First-principles data

## orthorhombic RbRuOsO6 (Imma)
r²SCAN results
electrons per atom (filled shells, Rb 4p): 6.0
band centre from the Fermi level (filled shells, Rb 4p): -10.36 eV
electrons per atom (filled shells, Ru 4d): 5.6
band centre from the Fermi level (filled shells, Ru 4d): -4.41 eV
electrons per atom (filled shells, Os 5d): 5.0
band centre from the Fermi level (filled shells, Os 5d): -5.66 eV

## monoclinic BiBrCl4 (C2/c)
r2SCAN+rVV10 results
electrons per atom (filled shells, Bi 6s): 2.0
band centre from the valence band top (filled shells, Bi 6s): -9.12 eV
electrons per atom (filled shells, Bi 6p): 1.8
electrons per atom (filled shells, Br 4p): 4.9
band centre from the valence band top (filled shells, Br 4p): -1.91 eV
electrons per atom (filled shells, Cl 3p): 5.3

## rhombohedral (S8)3(AsI3) (R3m)
r2SCAN+rVV10 results
electrons per atom (filled shells, As 4s): 1.9
band centre from the valence band top (filled shells, As 4s): -10.39 eV
electrons per atom (filled shells, As 4p): 2.8
electrons per atom (filled shells, S 3p): 4.1
electrons per atom (filled shells, I 5p): 5.1
band centre from the valence band top (filled shells, I 5p): -1.63 eV

## hexagonal Hf3V2Ga3 (P63/mcm)
r²SCAN results
electrons per atom (filled shells, Ga 4p): 2.6
band centre from the Fermi level (filled shells, Ga 4p): -2.34 eV

## tetragonal Sr2Ir3AuSb4 (P-4m2)
r²SCAN results
electrons per atom (filled shells, Sb 5p): 3.6
band centre from the Fermi level (filled shells, Sb 5p): -3.96 eV

## Pd3Zn3Al (R-3m)
r²SCAN results
electrons per atom (filled shells, Pd 4d): 9.5
band centre from the Fermi level (filled shells, Pd 4d): -3.78 eV
electrons per atom (filled shells, Zn 3d): 10
band centre from the Fermi level (filled shells, Zn 3d): -7.61 eV
electrons per atom (filled shells, Al 3p): 2.5
band centre from the Fermi level (filled shells, Al 3p): -3.70 eV

## orthorhombic ScZr5 (Cmmm)
r²SCAN results
electrons per atom (filled shells, Sc 3d): 1.7
band centre from the Fermi level (filled shells, Sc 3d): -1.20 eV
electrons per atom (filled shells, Zr 4d): 3.1
band centre from the Fermi level (filled shells, Zr 4d): -1.34 eV

## orthorhombic Sc8GaAl2 (Immm)
r²SCAN results
electrons per atom (filled shells, Sc 3d): 1.9
band centre from the Fermi level (filled shells, Sc 3d): -1.12 eV
electrons per atom (filled shells, Ga 4s): 1.3
band centre from the Fermi level (filled shells, Ga 4s): -6.42 eV
electrons per atom (filled shells, Ga 4p): 2.9
band centre from the Fermi level (filled shells, Ga 4p): -1.91 eV

## orthorhombic Pd2S3 (Pmmn)
r2SCAN+rVV10 results
electrons per atom (filled shells, Pd 4d): 8.9
band centre from the valence band top (filled shells, Pd 4d): -3.48 eV
electrons per atom (filled shells, S 3p): 4.3
band centre from the valence band top (filled shells, S 3p): -4.44 eV

## CaMoF6 (R-3)
r2SCAN+U results
electrons per atom (filled shells, Mo 4d): 3.4
band centre from the valence band top (filled shells, Mo 4d): -3.82 eV
electrons per atom (filled shells, F 2p): 5.6
band centre from the valence band top (filled shells, F 2p): -4.17 eV

## tetragonal La4In2O (I4/mmm)
r²SCAN results
electrons per atom (filled shells, La 5d): 1.8
band centre from the Fermi level (filled shells, La 5d): -1.77 eV
electrons per atom (filled shells, La 4f): 0.1
band centre from the Fermi level (filled shells, La 4f): -1.87 eV
electrons per atom (filled shells, In 5s): 1.2
band centre from the Fermi level (filled shells, In 5s): -5.17 eV

## tetragonal Sc2Ir5GeSi2 (P4/mbm)
r²SCAN results
electrons per atom (filled shells, Sc 3d): 1.8
band centre from the Fermi level (filled shells, Sc 3d): -3.13 eV
electrons per atom (filled shells, Ir 5d): 8.1
band centre from the Fermi level (filled shells, Ir 5d): -3.55 eV
electrons per atom (filled shells, Ge 4s): 1.4
band centre from the Fermi level (filled shells, Ge 4s): -9.79 eV

## triclinic Cu3Mn2O8 (P-1)
r2SCAN+U results
electrons per atom (filled shells, Cu 3d): 9.2
band centre from the valence band top (filled shells, Cu 3d): -3.73 eV
electrons per atom (filled shells, Mn 3d): 4.8
band centre from the valence band top (filled shells, Mn 3d): -4.46 eV
electrons per atom (filled shells, O 2p): 4.9
band centre from the valence band top (filled shells, O 2p): -3.58 eV

## monoclinic Rb5KI6 (C2/m)
r2SCAN+rVV10 results
electrons per atom (filled shells, Rb 4p): 6.0
band centre from the valence band top (filled shells, Rb 4p): -9.37 eV
electrons per atom (filled shells, K 3p): 6.0
band centre from the valence band top (filled shells, K 3p): -12.28 eV
electrons per atom (filled shells, I 5p): 5.8
band centre from the valence band top (filled shells, I 5p): -0.47 eV

## monoclinic CuMgP4O12 (C2/c)
r2SCAN+U results
electrons per atom (filled shells, Cu 3d): 9.1
band centre from the valence band top (filled shells, Cu 3d): -3.23 eV
electrons per atom (filled shells, P 3p): 1.1
band centre from the valence band top (filled shells, P 3p): -6.25 eV
electrons per atom (filled shells, O 2p): 5.1
band centre from the valence band top (filled shells, O 2p): -3.41 eV

## Sr2BiNbO6 (P4mm)
r²SCAN results
electrons per atom (filled shells, O 2p): 5.1
band centre from the valence band top (filled shells, O 2p): -3.62 eV

## Sc4GaSbN (Cmcm)
r²SCAN results
electrons per atom (filled shells, Sb 5s): 1.5
band centre from the Fermi level (filled shells, Sb 5s): -10.39 eV
electrons per atom (filled shells, Sb 5p): 4.0
band centre from the Fermi level (filled shells, Sb 5p): -3.50 eV
electrons per atom (filled shells, N 2p): 4.2
band centre from the Fermi level (filled shells, N 2p): -4.62 eV

## NaTl2VCl6 (C2/m)
r2SCAN+U+rVV10 results
electrons per atom (filled shells, Tl 6s): 2.0
band centre from the valence band top (filled shells, Tl 6s): -3.43 eV
electrons per atom (filled shells, Tl 6p): 0.7
electrons per atom (filled shells, V 3d): 3.4
band centre from the valence band top (filled shells, V 3d): -1.84 eV
electrons per atom (filled shells, Cl 3p): 5.5

## tetragonal Sc2V2Ge2C (I4/mmm)
r²SCAN results
electrons per atom (filled shells, Ge 4p): 3.3
band centre from the Fermi level (filled shells, Ge 4p): -2.83 eV
electrons per atom (filled shells, C 2p): 3.3
band centre from the Fermi level (filled shells, C 2p): -4.14 eV

## tetragonal Rb2ThI5Cl (I4mm)
r2SCAN+rVV10 results
electrons per atom (filled shells, Rb 4p): 6.0
band centre from the valence band top (filled shells, Rb 4p): -10.49 eV
electrons per atom (filled shells, Th 6d): 2.3
electrons per atom (filled shells, Th 5f): 0.7
band centre from the valence band top (filled shells, Th 5f): -1.11 eV
electrons per atom (filled shells, I 5p): 5.4

## orthorhombic DyWC2 (Pnma)
r²SCAN results
electrons per atom (filled shells, Dy 5d): 2.1
electrons per atom (filled shells, W 5d): 4.5
electrons per atom (filled shells, C 2p): 3.2
band centre from the Fermi level (filled shells, C 2p): -3.64 eV

## tetragonal BaRh2GeAs (I4mm)
r²SCAN results
electrons per atom (filled shells, Ge 4p): 3.0
band centre from the Fermi level (filled shells, Ge 4p): -3.34 eV
electrons per atom (filled shells, As 4s): 1.7
band centre from the Fermi level (filled shells, As 4s): -11.97 eV
electrons per atom (filled shells, As 4p): 3.8
band centre from the Fermi level (filled shells, As 4p): -4.21 eV

## cubic Cs3Sn4Cl12 (Im-3m)
r2SCAN+rVV10 results
electrons per atom (filled shells, Cs 5p): 6.0
band centre from the Fermi level (filled shells, Cs 5p): -8.17 eV
electrons per atom (filled shells, Sn 5s): 1.8
band centre from the Fermi level (filled shells, Sn 5s): -5.46 eV
electrons per atom (filled shells, Sn 5p): 1.5
electrons per atom (filled shells, Cl 3p): 5.5

## rhombohedral SrMgPdAg (R3m)
r²SCAN results
electrons per atom (filled shells, Pd 4d): 9.7
band centre from the Fermi level (filled shells, Pd 4d): -2.70 eV
electrons per atom (filled shells, Ag 4d): 9.9
band centre from the Fermi level (filled shells, Ag 4d): -5.20 eV